Calculated properties

formula; space group; case; functional; remark; result
ordered AlAs0.25Sb0.75; #25; -; HSE06; -; calculated smallest direct gap 1.464 eV
melt-quenched amorphous Si36.1B5.9O12.2N45.9; -; -; r2SCAN+rVV10; a learned potential made the glass; "average BEC of B 2.11 e; average BEC of N -2.34 e; average BEC of O -1.99 e; average BEC of Si 3.30 e"
Mg31ZnO32; Pm-3m; -; r2SCAN; -; non-SOC r2SCAN band gap 5.35 eV
Fe2InSnO6; P1; -; r2SCAN+U; -; "high-frequency edge of the phonon DOS 657 cm^-1; ω_LO,max at Γ 651 cm^-1; ⟨ω_ph⟩ 342 cm^-1; Debye temperature from the mean phonon frequency 655 K; max. phononic bandgap width 0 cm^-1; zero-point energy 63.5 meV/atom"
SrHgSn; P63mc; -1% uniaxial strain along [0001]; PBEsol; -; average volume per atom 28 Å³/atom
CrTe3; #14; -; r2SCAN+rVV10; -; ΔE_f -0.3 eV per atom
Mo2CoNiPt3; #11; -; r2SCAN; -; ΔE_f -0.2 eV per atom
Zr2Pd3Cu4; C2/m; -; r2SCAN; -; "Re(ε) at 633 nm 7.4; imaginary permittivity ε″ at 633 nm 20"
Cu2InVS4; Ama2; -; r2SCAN shifted to the HSE06 gap; -; "calculated blueshift of the absorption onset from the bandgap 0.08 eV; absorption threshold for vertical transitions at α = 10 μm⁻¹ 2.44 eV; α_direct at λ = 589 nm 0.00 per μm; η_max of an ideal 0.5 μm thick solar cell (direct transitions only) 18.6 %"
LaAl4; #139; -; r2SCAN; -; "mean coefficient of linear thermal expansion at 100 K 8.9 ppm/°C; mean coefficient of linear thermal expansion at 200 K 12.8 ppm/°C; mean coefficient of linear thermal expansion at 300 K 14.1 ppm/°C; mean coefficient of linear thermal expansion at 400 K 14.7 ppm/°C; mean coefficient of linear thermal expansion at 500 K 14.9 ppm/°C; mean coefficient of linear thermal expansion at 700 K 15.2 ppm/°C"
BaTa18Mo16As4; #123; -; r2SCAN+rVV10; -; "surface energy γ of the lowest-energy face in its most stable termination 0.87 J/m^2; work function Φ for the most stable facet and termination 2.01 eV"
BaCaO2; Pnma; N on O's site, site 4c at 0.22 0.25 0.48; r2SCAN with HSE06 band edges; -; "triple donor level (2+/3+) below E_c 3.60 eV; acceptor level (1-/0) above E_v 2.14 eV; acceptor level (1-/0) below E_c 2.13 eV"
TiVCu4Zn2; #123; -; r2SCAN; -; "titanium 3d density of states at the Fermi energy per eV per titanium atom 1.12; vanadium 3d density of states at the Fermi energy per eV per vanadium atom 1.21; copper 3d density of states at the Fermi energy per eV per copper atom 0.11; zinc 3d density of states at the Fermi energy per eV per zinc atom 0.009"
Pu2H2TeSe; #164; -; r2SCAN; -; "modulus of the Pu atomic spin moment with SO coupling 4.17 μB; total spin moment (SOC included) 9.68 μB per formula unit"
TaNiB2; #62; -; r2SCAN; -; "modulus of elasticity in shear 197 GPa; E-modulus 486 GPa"
LaPd2P2; #139; -; r2SCAN; -; "principal EFG component V_zz at the La site -1.83 ×10²¹ V/m²; η of the EFG at La 0.00; size of the La NMR quadrupolar coupling C_Q 9.11 MHz; frequency of the uppermost La NQR line 1.95 MHz; principal EFG component V_zz at the P site 6.70 ×10²¹ V/m²; η of the EFG at P 0.00"
RuNi3Al4; #229; -; PET-OMat-S (machine-learned potential); without LO-TO splitting; highest-frequency Γ mode without LO–TO splitting 389 cm^-1
V2Ir3Hg; #123; -; vdW-DF3-opt1; -; DOS near E_F (about ±0.2 eV) 0.963 states/eV per atom
Sr2FeCuO4; #12; at 4.5 GPa; PBE0; -; "calculated smallest direct gap 3.308 eV; largest local spin magnetic moment μ_spin 2.631 μB"
CuZnTi(PO4)3; #161; -; r2SCAN; -; "mean Bader atomic volume of copper 7.5 Å³; mean Bader atomic volume of zinc 10.0 Å³; mean Bader atomic volume of titanium 6.8 Å³; mean Bader atomic volume of phosphorus 2.8 Å³; mean Bader atomic volume of oxygen 14.8 Å³"
(0001)-oriented TiVO3 surface; #148; V termination above 3 O, from the bulk band edges; r2SCAN+U; -; surface electron affinity (EA) 2.3 eV
CsNbOBrCl3; #1; -; r2SCAN; -; minimum optical phonon frequency ω_min at the Γ point (imaginary modes negative) 37.78 cm^-1
ScZn12/silicon(001) contact; -; -; r2SCAN; -; specific interfacial energy 0.93 J/m^2
Cs4Sn4Br5Cl7; #6; -; AM05; -; electron effective mass 0.88 m_e
Rb2Sm2PaTe6; #12; -; r2SCAN+rVV10; 4f levels left out; "E_hull 12 meV/atom; mass density 5.43 g/cm3; net non-4f magnetic moment 1 μB per formula unit; SOC-corrected formation energy -1.468 eV per atom"
Sr3Cu2Sb4; #12; -; r2SCAN+rVV10; -; "modulus of elasticity in shear 20.1 GPa; E-modulus 52.4 GPa; Poisson's ratio 0.30; mass density 5.70 g/cm3; hydrostatic bulk modulus 40.5 GPa; elastic anisotropy index Aᵁ 1.4"
Hg2TeO3; #28; -; r2SCAN + SOC; -; r2SCAN gap with SOC 2.26 eV
Ti3VC2; #194; N_i^0 center, 48-atom cell; LDA; doubtful: the cells may differ in a second way, such as a distortion that only some of them made, so their differences needn't come from the stated change; DOS near E_F (about ±0.4 eV) 0.688 states/eV per atom
CuNiSb; #129; on the lattice of RhNiSb; LDA; -; DOS near E_F (about ±0.2 eV) 0.666 states/eV per atom
Sr2ZnH6; P-3m1; -; r2SCAN shifted to the HSE06 gap; -; "calculated blueshift of the absorption onset from the bandgap 1.44 eV; absorption threshold for vertical transitions at α = 10 μm⁻¹ 4.19 eV; α_direct at λ = 589 nm 0.00 per μm; η_max of an ideal 0.5 μm thick solar cell (direct transitions only) 1.9 %"
Mo2O3(PO4)2; #62; -; r2SCAN shifted to the HSE06 gap; -; "long-wavelength index of refraction 2.04; ion-clamped dielectric constant 4.15; optical constant n at 589 nm 2.14; birefringence Δn at long wavelengths 0.051; birefringence at 589 nm 0.075; Abbe value 12"
Y2AgAu3Zn4; #115; -; r2SCAN; -; density of states at the Fermi level with spin-orbit coupling 0.46 per eV per atom